| Formula | Space group | Functional | Result |
|---|---|---|---|
| triclinic C8H8AgN3O3 | P-1, No. 2 | r2SCAN+rVV10 | energy above the convex hull 258 meV atom⁻¹; E_coh 4.87 eV atom⁻¹; mass density 2.26 g/cm3 |
| ScSbTe3 | Pnma | r2SCAN+rVV10 | energy above the convex hull 21 meV atom⁻¹; E_coh 3.67 eV atom⁻¹; mass density 5.62 g/cm3; formation energy E_f calculated with spin–orbit coupling (SOC) -0.755 eV atom⁻¹ |